Computed values

RbMgCrI6 [P312, trigonal] by hybrid DFT (HSE06) → unit-cell volume 388.7 Å³, number of atoms in the cell 9